Simulation summary

| formula | symmetry | experiment | theory | result |
|---|---|---|---|---|
| MgHf2O5 | Cmcm, #63 | - | DFT-r2SCAN | highest polar longitudinal frequency 799 cm-1 |
| In2S3 | Imm2 | In2S3 (I41/amd): cohesive energy 3.45 eV per atom (heats of formation); In2S3 (β, I41/amd): density 4.63 g/cm³ (300 K) | r2SCAN+rVV10 | energy above hull 69 meV/atom; cohesive energy 3.61 eV/atom; density 4.18 g/cm³ |